First-principles data

| crystal | symmetry | theory | remark | result |
|---|---|---|---|---|
| monoclinic Ba₅Sb₂P | #15 | r2SCAN+rVV10 | - | unit cell volume (32 atoms) 1358 Å³ |
| Mg3Sc4Ru | P4/mmm | SevenNet-0 (machine-learned potential) | doubtful: it relaxed to a cell whose proportions differ from the given one's by over 8% | volume of the conventional unit cell 172.9 Å³; number of formula units Z 1 |
| Pb3CdS4 | P-43m | r2SCAN+rVV10 | - | cell volume V (8 atoms) 260.8 Å³ |
| CaScGe2 | Amm2 | AM05 | - | unit cell volume (8 atoms) 169.1 Å³ |